## Li3Tc3Ir4Pd2 [P-6m2]
r²SCAN results
volume of the unit cell: 166.8 Å³
number of atoms in the cell: 12
volume per atom: 13.90 Å³

## Ru2PtAgAl [I4mm]
MS2 results
volume of the unit cell: 143.2 Å³
number of atoms in the cell: 10
volume per atom: 14.32 Å³

## zinc blende GaN
PET-OMAD-S (machine-learned potential) results
volume of the unit cell (8 atoms): 91.07 Å³

## TaNb38O40 [P4]
r²SCAN results
volume of the unit cell: 979.6 Å³
number of atoms in the cell: 79

## RbCsZnO2 [I4mm]
SevenNet-l3i5 (machine-learned potential) results
volume of the unit cell (10 atoms): 262.3 Å³

## GeSi7C8 [P-4m2]
HSE results
volume of the unit cell: 167.5 Å³
number of formula units Z: 1
volume per atom: 10.47 Å³

## Li [Im-3m]
GGA-PBEsol results
volume of the unit cell: 40.59 Å³
number of atoms in the cell: 2

## HgSnF6 [R-3]
AM05 results
volume of the unit cell (hexagonal axes): 346.9 Å³
number of formula units Z: 3

## WIrGe2 [Fm-3m]
GGA-PBEsol results
volume of the unit cell: 231.2 Å³
number of atoms in the cell: 16

## Nb3VO8 [C2/m]
WC results
volume of the unit cell: 272.1 Å³
number of formula units Z: 2

## Zr4Ta2C5 [C2/m]
r²SCAN results
volume of the unit cell (Z = 2): 295.9 Å³

## PbHg2Br3Cl3 [R3]
r2SCAN+rVV10 results
volume of the unit cell (hexagonal axes): 791.4 Å³
number of formula units Z: 3

## CdZnS2 [R3m]
PET-OMAD-S (machine-learned potential) results
volume of the unit cell (hexagonal axes): 262.7 Å³
number of atoms in the cell: 12

## GdTaP2Cl2 [R-3m]
GGA-PBE results
volume of the unit cell (hexagonal axes): 396.6 Å³
number of formula units Z: 3

## TiAg [P4/mmm]
GGA-PBEsol results
volume of the unit cell: 32.52 Å³
number of formula units Z: 1
volume per atom: 16.26 Å³

## K8CaSc6GeS16 [P2/m]
r2SCANh results
volume of the unit cell: 741.8 Å³
number of formula units Z: 1

## MnBrCl [Pmn21]
r2SCAN+U+rVV10 results
volume of the unit cell (Z = 2): 144.3 Å³

## Al4As2S3 [C2]
r²SCAN results
volume of the unit cell (Z = 4): 811.4 Å³

## HfVCrGa4 [I-4m2]
r²SCAN results
volume of the unit cell: 216.0 Å³
number of atoms in the cell: 14

## Pt5RuGe2Si [Amm2]
r²SCAN results
volume of the unit cell (18 atoms): 272.3 Å³

## Mg5ZnS2Te4 [P3m1]
r²SCAN results
volume of the unit cell: 348.1 Å³
number of atoms in the cell: 12

## CsGaTe2 [C2/c]
r²SCAN results
volume of the unit cell (Z = 4): 673.1 Å³

## Mn6BSi2 [P-62m]
GGA-PBEsol results
volume of the unit cell (9 atoms): 93.77 Å³
volume per atom: 10.42 Å³

## Co5Ga3 [Cmmm]
r²SCAN results
volume of the unit cell: 185.1 Å³
number of atoms in the cell: 16